First-principles data

Calculations on HfO2-La2O3 glass (molar ratio 95.3:4.7) with r²SCAN+rVV10 (remark: a learned potential made the glass; this method failed its lab check; its conductivities tend to be low) yield a κ_AF at 100 K of 0.415 W/m-K, a κ_AF at 150 K of 0.570 W/m-K, a κ_AF at 200 K of 0.688 W/m-K, a κ_AF at 250 K of 0.774 W/m-K, a κ_AF at 400 K of 0.912 W/m-K and a κ_AF at 500 K of 0.954 W/m-K.
With r²SCAN + spin-orbit coupling, we obtain for Y2SnSe4 (space group Cmcm) a hole-band spin splitting of 0.00 meV, a valence-band spin-splitting constant of 0.00 eV Å, a conduction-band spin splitting of 0.00 meV and a spin-splitting strength α in the conduction band of 0.00 eV Å.